First-principles data

Within r2SCAN meta-GGA, In2SbSe [P4/mmm] is found to have a unit cell volume of 106.0 Å³, a number of formula units Z of 1 and a volume per atom of 26.50 Å³.
Within rVV10, C10H10Cl4N2Pt [C2/m] is found to have a unit cell volume of 626.6 Å³, a number of formula units Z of 2 and a volume per atom of 11.60 Å³.
rhombohedral BaTiO3 [R3m] was studied in r2SCAN meta-GGA, where its volume of the unit cell (hexagonal axes) equals 195.4 Å³ and its number of atoms in the cell equals 15.
Within DFT (PBEsol), Al₄As₃P [Cm] is found to have a volume of the unit cell (16 atoms) of 356.4 Å³ and a volume per atom of 22.27 Å³.